Simulation summary

* Au3PbRb3Te in R3m: r2SCAN+rVV10 unit cell volume (hexagonal axes, 24 atoms) 781.9 Å³, volume per atom 32.58 Å³